triclinic BaGa₂MoS₆ in P1 / DFT-r2SCAN / total spin moment per formula unit: 0.00 μB
monoclinic TiIrBr₆ in C2 / PBE+rVV10L (remark: another spin order may be lower) / net moment: 1.00 μB per formula unit
cubic VCo₂Zn in Fm3̄m / TM (remark: other calculations of this phase find no net moment) / magnetic moment: 1.02 μB/formula unit
orthorhombic Nb₂ON₂F in Fmmm / DFT-r2SCAN / total spin moment: 0.00 μB per formula unit